Computed values

zinc indium gallium germanide Zn4In4Ga3Ge [P1] | GGA-PBEsol | unit cell volume (Z = 1): 233.3 Å³
stannite-type Cu2CdSnSe4 | revPBE+D3 | unit cell volume: 382.9 Å³ | number of formula units Z: 2